Calculated properties

compound  symmetry  theory  result
delta3-molybdenum mononitride  -  r2SCAN meta-GGA  unit-cell volume 161.4 Å³; number of formula units Z 8; volume per atom 10.09 Å³
HfFeAl  Cmcm  r2SCAN meta-GGA  unit-cell volume 377.0 Å³; number of formula units Z 8; volume per atom 15.71 Å³
CuZr2  #139  EAM (force field)  unit-cell volume (Z = 2) 118.7 Å³
Na (elemental sodium)  #229  optB88-vdW  unit-cell volume 71.92 Å³; number of atoms in the cell 2
Al4PNSb2  #121  DFT (PBEsol)  unit-cell volume 665.0 Å³; number of formula units Z 4
ZnSn2Sb2  #156  r2SCAN+rVV10  unit-cell volume (Z = 1) 145.6 Å³
CSiO4  #65  DFT (PBE)  unit-cell volume (12 atoms) 99.12 Å³
In7AlP6As2  Pm  DFT-LDA  unit-cell volume (16 atoms) 394.8 Å³
Cs2Ho2NpSe6  C2/m  r2SCAN+rVV10  unit-cell volume 750.9 Å³; number of atoms in the cell 22; volume per atom 34.13 Å³
AsTeSe4  #12  r2SCAN+D4  unit-cell volume (Z = 2) 302.4 Å³; volume per atom 25.20 Å³
CuBr  P63mc  GFN1-xTB (tight binding)  unit-cell volume (4 atoms) 98.12 Å³
Cu2InGaO4  #164  MACE-MPA-0 (machine-learned potential)  unit-cell volume 103.6 Å³; number of formula units Z 1
MgTe (magnesium telluride)  #148  r2SCAN+rVV10  unit-cell volume (hexagonal axes) 1352 Å³; number of atoms in the cell 36
Mn2Fe3Si  #129  r2SCAN meta-GGA  unit-cell volume 142.4 Å³; number of atoms in the cell 12; volume per atom 11.87 Å³
In8Se3S  #8  HSEsol  unit-cell volume 605.8 Å³; number of formula units Z 2; volume per atom 25.24 Å³
Y3NbPd12  #123  r2SCAN meta-GGA  unit-cell volume (16 atoms) 266.4 Å³; volume per atom 16.65 Å³